{"formula": "Zr(SeO3)2", "sg": "#164", "xc": "r2SCAN+rVV10", "electron effective mass [mₑ]": 1.10}
{"formula": "Ga2Sb2Te5Se", "sg": "#8", "xc": "r2SCAN+D3(BJ)", "remark": "doubtful", "electron effective mass [mₑ]": 0.31}
{"formula": "Na2BaSr2Sn2 intermetallic", "sg": "#166", "xc": "DFT (r2SCAN)", "electron effective mass [mₑ]": 0.49}
{"formula": "Ba2Si3O8", "sg": "#4", "case": "biaxially strained by -1.5% in the (001) plane", "xc": "r2SCAN+D3(BJ)-ATM", "electron effective mass [mₑ]": 0.47}
{"formula": "CsAgSe", "sg": "P4/nmm", "xc": "SG4", "electron effective mass [mₑ]": 0.17}
{"formula": "CaRhIO6", "sg": "P-31c", "xc": "DFT (r2SCAN)", "electron effective mass [mₑ]": 1.20}
{"formula": "Li2BeSiO4", "sg": "#7", "xc": "DFT (r2SCAN)", "electron effective mass [mₑ]": 0.58}
{"formula": "C7H4Br2O", "sg": "#11", "case": "+3% equibiaxial strain in (010), other strain components zero", "xc": "r2SCAN+D3(BJ)", "electron effective mass [mₑ]": 4.81}
{"formula": "rubidium samarium actinium telluride Rb3Sm2AcTe6", "sg": "#12", "xc": "r2SCAN+rVV10", "electron effective mass [mₑ]": 0.51}
{"formula": "C5H12Se4", "sg": "#82", "xc": "hybrid DFT (HSE06)", "remark": "doubtful", "electron effective mass [mₑ]": 1.04}
{"formula": "CsBiMgTe3", "sg": "P21/m", "xc": "r2SCAN+rVV10", "electron effective mass [mₑ]": 0.32}
{"formula": "sodium barium hydride Na2BaH4", "sg": "#63", "xc": "r2SCAN+rVV10", "electron effective mass [mₑ]": 0.81}
{"formula": "Zn2Cd2STe3", "sg": "#5", "xc": "PBEsol+D3", "electron effective mass [mₑ]": 0.09}
{"formula": "KAg2AsCl6", "sg": "#148", "xc": "DFT-LDA", "electron effective mass [mₑ]": 0.95}
{"formula": "high-temperature BaSiO3", "xc": "DFT (r2SCAN)", "electron effective mass [mₑ]": 0.45}
{"formula": "Al6P2AsSb3", "sg": "P3m1", "xc": "hybrid DFT (HSE06)", "electron effective mass [mₑ]": 0.36}